Calculated properties

compound	space group	functional	result
Hf$_{3}$B$_{4}$	No. 71	r²SCAN	cell volume V (Z = 2) 162.4 Å³
In$_{4}$Pt$_{2}$La$_{5}$	No. 55	r²SCAN	cell volume V (22 atoms) 614.9 Å³